Simulation summary

DFT-r2SCAN run on cubic Cs₂BaPbF₆ (space group Fm3̄m) finished: ΔE_hull = 56 meV/atom, cohesive energy of the solid = 4.27 eV per atom, density = 4.97 g/cm3, spin-orbit-corrected formation energy per atom = -3.088 eV per atom
r²SCAN+U run on trigonal YCr(PO₄)₂ (space group P3̄m1) finished: ΔE_hull = 101 meV/atom, density = 3.86 g/cm3
r²SCAN+U+rVV10 run on KSrFe2I8 (space group P1) finished: ΔE_hull = 89 meV/atom, density = 4.26 g/cm3, spin-orbit-corrected formation energy per atom = -0.890 eV per atom
r²SCAN+rVV10 run on rhombohedral KTl₂SbI₆ (space group R3) finished: ΔE_hull = 61 meV/atom, cohesive energy of the solid = 2.44 eV per atom, density = 4.94 g/cm3, spin-orbit-corrected formation energy per atom = -0.681 eV per atom
r²SCAN+rVV10 run on triclinic C₁₀H₁₀Fe₂O₆Se₂Sn (space group P1̄) finished: ΔE_hull = 330 meV/atom, cohesive energy of the solid = 4.74 eV per atom, density = 2.53 g/cm3, spin-orbit-corrected formation energy per atom = -0.345 eV per atom
r²SCAN+rVV10 run on C8H12FeKN8 (space group C2/c) finished: ΔE_hull = 181 meV/atom, cohesive energy of the solid = 4.55 eV per atom, density = 1.58 g/cm3
r²SCAN+U run on Li2MnCr2Ti2(PO4)6 (space group P-1) finished: ΔE_hull = 5 meV/atom, density = 3.16 g/cm3
r²SCAN+rVV10 run on monoclinic K₂TlNpBr₆ (space group P2₁/c) finished: ΔE_hull = 50 meV/atom, cohesive energy of the solid = 3.55 eV per atom, density = 4.64 g/cm3, spin-orbit-corrected formation energy per atom = -1.703 eV per atom
r²SCAN+rVV10 run on tetragonal NH₄CsI₂ (space group I4₁/amd) finished: ΔE_hull = 36 meV/atom, cohesive energy of the solid = 3.02 eV per atom, density = 3.25 g/cm3, spin-orbit-corrected formation energy per atom = -0.783 eV per atom
r²SCAN+rVV10 run on C12H14Cl2N2O2 (space group C2/c) finished: ΔE_hull = 236 meV/atom, cohesive energy of the solid = 4.72 eV per atom, density = 1.53 g/cm3
r²SCAN+rVV10 run on triclinic C₁₄H₂₂Cd₂N₆O₁₂ (space group P1̄) finished: ΔE_hull = 285 meV/atom, cohesive energy of the solid = 4.47 eV per atom, density = 2.21 g/cm3
r²SCAN+rVV10 run on GeSbTe (space group Pnna) finished: ΔE_hull = 63 meV/atom, cohesive energy of the solid = 3.13 eV per atom, density = 5.50 g/cm3, spin-orbit-corrected formation energy per atom = -0.008 eV per atom
r²SCAN+U run on tetragonal K₂MnCl₄·2H₂O (space group I4̄2m) finished: ΔE_hull = 11 meV/atom, density = 2.34 g/cm3 [experiment: K2MnCl4(H2O)2 (tetragonal): density 2.221 g/cm³ (single crystal)]
DFT-r2SCAN run on orthorhombic Rb(H₂SeO₃)(HSeO₃) (space group P2₁2₁2₁) finished: ΔE_hull = 0.0 meV/atom, cohesive energy of the solid = 3.58 eV per atom, density = 3.42 g/cm3
DFT-r2SCAN run on orthorhombic Sr₃NiZn₂ (space group Pnma) finished: ΔE_hull = 26 meV/atom, cohesive energy of the solid = 2.30 eV per atom, density = 4.19 g/cm3
r²SCAN+U run on monoclinic K₂NiZr₂F₁₂·6H₂O (space group P2₁/c) finished: ΔE_hull = 0.0 meV/atom, density = 2.83 g/cm3
r²SCAN+rVV10 run on monoclinic KAg₂CuTe₂ (space group C2/m) finished: ΔE_hull = 27 meV/atom, cohesive energy of the solid = 3.13 eV per atom, density = 6.22 g/cm3, spin-orbit-corrected formation energy per atom = -0.395 eV per atom
r²SCAN+rVV10 run on monoclinic XeF₄ (xenon tetrafluoride) (space group P2₁/c) finished: ΔE_hull = 0.0 meV/atom, cohesive energy of the solid = 1.48 eV per atom, density = 4.40 g/cm3, spin-orbit-corrected formation energy per atom = -0.781 eV per atom [experiment: density 4.04 g/cm³ (solid, 298 K), formation enthalpy -261 kJ/mol (solid, 298 K)]
r²SCAN+rVV10 run on monoclinic CsRbHfTe₃ (space group C2/c) finished: ΔE_hull = 39 meV/atom, cohesive energy of the solid = 3.80 eV per atom, density = 5.15 g/cm3, spin-orbit-corrected formation energy per atom = -1.162 eV per atom
r²SCAN+rVV10 run on trigonal UP₂O₆F₂ (space group P3̄m1) finished: ΔE_hull = 0.0 meV/atom, cohesive energy of the solid = 5.83 eV per atom, density = 4.79 g/cm3, spin-orbit-corrected formation energy per atom = -2.928 eV per atom
r²SCAN+rVV10 run on trigonal C₈H₂I₃NO₄Pb (space group P3₁) finished: ΔE_hull = 302 meV/atom, cohesive energy of the solid = 5.07 eV per atom, density = 4.17 g/cm3, spin-orbit-corrected formation energy per atom = -0.312 eV per atom
r²SCAN+rVV10 run on C12H8N4S4Zn (space group C2/c) finished: ΔE_hull = 239 meV/atom, cohesive energy of the solid = 4.96 eV per atom, density = 1.69 g/cm3
DFT-r2SCAN run on AgPdSbO4 (space group Imma) finished: ΔE_hull = 100 meV/atom, cohesive energy of the solid = 3.87 eV per atom, density = 7.00 g/cm3, spin-orbit-corrected formation energy per atom = -0.883 eV per atom
r²SCAN+U run on monoclinic Ba₃CaMo₂O₉ (space group C2) finished: ΔE_hull = 10 meV/atom, density = 6.02 g/cm3
r²SCAN+rVV10 run on monoclinic BaPdCl₆ (space group C2/c) finished: ΔE_hull = 0.0 meV/atom, cohesive energy of the solid = 3.36 eV per atom, density = 3.57 g/cm3
DFT-r2SCAN run on tetragonal Fr₂PuO₄ (space group I4/mmm) finished: ΔE_hull = 0.0 meV/atom, density = 8.32 g/cm3, spin-orbit-corrected formation energy per atom = -2.455 eV per atom
DFT-r2SCAN run on pseudo-hollandite TlCr₅S₈ finished: ΔE_hull = 0.0 meV/atom, cohesive energy of the solid = 4.10 eV per atom, density = 4.61 g/cm3, spin-orbit-corrected formation energy per atom = -1.003 eV per atom
DFT-r2SCAN run on CaGaF5 (space group C2/c) finished: ΔE_hull = 0.0 meV/atom, cohesive energy of the solid = 4.81 eV per atom, density = 3.48 g/cm3
DFT-r2SCAN run on Cs2AmTe3O12 (space group R-3m) finished: ΔE_hull = 0.0 meV/atom, cohesive energy of the solid = 4.13 eV per atom, density = 6.14 g/cm3, spin-orbit-corrected formation energy per atom = -1.657 eV per atom
DFT-r2SCAN run on monoclinic Ca₂YbTaO₆ (space group Pc) finished: ΔE_hull = 31 meV/atom, cohesive energy of the solid = 6.46 eV per atom, density = 6.80 g/cm3, spin-orbit-corrected formation energy per atom = -3.354 eV per atom
r²SCAN+U run on monoclinic Rb₂UCl₆ (rubidium hexachlorouranate(IV)) (space group P2₁/c) finished: ΔE_hull = 0.0 meV/atom, density = 3.31 g/cm3
r²SCAN+rVV10 run on rhombohedral Ag₈TeBr₆ (space group R3̄) finished: ΔE_hull = 42 meV/atom, cohesive energy of the solid = 2.78 eV per atom, density = 6.64 g/cm3, spin-orbit-corrected formation energy per atom = -0.320 eV per atom